First-principles data

Formula, Space group, Case, Functional, Remark, Result
La3CuGeSe7, "P63, no. 173", "lanthanum-site magnesium (Mg_La), growth conditions giving the lowest defect formation energy", r2SCAN+rVV10 with HSE06 band edges, further charges may be stable, formation energy at the VBM for charge state 0 1.44 eV; formation energy at the VBM for charge state -1 1.82 eV
Cu2CdSnSe3S, "Cm, no. 8", "tin vacancy defect (Vac_Sn), growth conditions giving the lowest defect formation energy", r2SCAN with HSE06 band edges, further charges may be stable, formation energy at the VBM for charge state 0 3.15 eV; formation energy at the VBM for charge state -1 4.05 eV; formation energy at the VBM for charge state -2 4.61 eV; formation energy at the VBM for charge state -3 5.83 eV; formation energy at the VBM for charge state -4 6.81 eV
rutile HfO2, -, "lithium interstitial (Li_i), growth conditions giving the lowest defect formation energy", r2SCAN with HSE06 band edges, further charges may be stable, formation energy at the VBM for charge state +1 -3.74 eV; formation energy at the VBM for charge state 0 1.56 eV
Cu2BeSiTe4, "I-42m, no. 121", "silicon antisite on the beryllium site (Si_Be), growth conditions giving the lowest defect formation energy", r2SCAN+rVV10 with HSE06 band edges, -, formation energy at the VBM for charge state +2 0.96 eV; formation energy at the VBM for charge state +1 1.14 eV; formation energy at the VBM for charge state 0 1.43 eV; formation energy at the VBM for charge state -1 2.36 eV; formation energy at the VBM for charge state -2 3.62 eV